Calculated properties

Compound, Theory, Remark, Static dielectric constant
non-crystalline Ge0.27Te0.38S0.35, DFT-r2SCAN, a learned potential made the glass, 14.554